According to DFT (r2SCAN), GdMgZn2 [Fm-3m, #225] has a reflectance trough wavelength of 390 nm and a reflectance at the local minimum of the reflection spectrum of 46 %.
At the r²SCAN+U+rVV10 shifted to the HSE06 gap level, Mn(SO4)(OH)·2H2O [P2_1/c, #14] shows a computed onset energy in excess of the band gap Eg of 0.19 eV, a lowest photon energy with direct absorption coefficient α_dir ≥ 10 μm⁻¹ of 4.82 eV, a direct optical absorption coefficient α at λ = 589 nm of 0.00 per μm and an ideal PCE at 0.5 μm absorber thickness (direct transitions only) of 8.4 %.